First-principles data

AlIr2YB (Cmcm); r2SCAN; energy above the hull (EAH): 56 meV atom⁻¹; cohesive energy per atom: 6.51 eV atom⁻¹; electronic density of states at the Fermi level N(E_F): 0.40 per eV per atom; Sommerfeld parameter γ from the bare DOS at E_F: 4.75 mJ/(mol K²); mass density: 10.47 g/cc; formation energy E_f calculated with spin–orbit coupling (SOC): -0.872 eV atom⁻¹